First-principles data

crystal & symmetry & functional & remark & volume of the conventional unit cell (Z = 1) [Å³] \\
\hline
trigonal Mo₂NbS₃Se₃ & P3m1 & GFN1-xTB (tight binding) & doubtful: it relaxed to a cell whose proportions differ from the given one's by over 8% & 161.6 \\